Compound	Symmetry	System	Method	Remark	Result
Rh4Zn2SnSi	P4/mmm	-	DFT-r2SCAN	-	Rh 4d orbital occupancy per atom 8.6; rhodium 4d band centre (filled states only, Fermi level at zero) -2.87 eV; Zn 3d orbital occupancy per atom 10; zinc 3d band centre (filled states only, Fermi level at zero) -7.67 eV; Sn 5s orbital occupancy per atom 1.3; tin 5s band centre (filled states only, Fermi level at zero) -8.92 eV
silver zinc aluminum selenide AgZn2AlSe4	I-4, #82	-	DD-RSH-CAM with spin-orbit coupling	-	calculated bandgap energy 2.61 eV
Ru4Si3(001)/boron subarsenide (01-12) junction	-	-	r2SCAN+rVV10	this method failed a lab check: work of separation	separation work 2.94 J m⁻²
Sb2Te(0001)/molybdenum mononitride (11-20) junction	-	-	r2SCAN+rVV10	-	separation work 1.61 J m⁻²; closest atomic contact across the interface 2.72 Å; contact potential difference Φ(Sb2Te) − Φ(MoN) 0.24 eV
CdGaSbS	R3m	Cd vacancy	r2SCAN+rVV10 with HSE06 band edges	-	(0/-) charge transition level above the VBM 0.03 eV; (0/-) charge transition level below the CBM 0.88 eV; (-/2-) charge transition level above the VBM 0.12 eV; (-/2-) charge transition level below the CBM 0.79 eV
layered perovskite VSr2O4	-	-	r2SCAN+U	-	principal EFG component Vzz at the Sr site -4.23 ×10²¹ V/m²; EFG asymmetry parameter η at the Sr site 0.00; magnitude of CQ(Sr) 31.2 MHz; max. NQR freq. (Sr) 5.20 MHz; principal EFG component Vzz at the V site 5.77 ×10²¹ V/m²; EFG asymmetry parameter η at the V site 0.00
intermetallic BaPb	Cmcm, #63	(001) surface, top layer BaPb, then BaPb	DFT-r2SCAN	-	work function Φ 2.95 eV
intermetallic MgLaAl2	P4/mmm, #123	-	MACE-MPA-0 (machine-learned potential)	-	formation energy from the elements -0.24 eV/atom
amorphous La0.5Ta0.5O1.22N0.52 on top of 4H-SiC	-	-	r2SCAN with hybrid band edges	a learned potential made the glass	valence band offset (hole barrier) 1.025 eV
intermetallic Mg12InSn3	P4/mmm, #123	-	DFT-r2SCAN	-	reflectance trough wavelength 740 nm; reflectivity at the bottom of the spectral dip 63 %
rhombohedral alite (Ca3SiO5)	-	-	r2SCAN+rVV10	-	bulk modulus B 111 GPa
Ca2N2H	C2/c	on the lattice of Ba2N2H	AM05	-	density of states within about 0.2 eV of the Fermi energy 0.662 states/eV per atom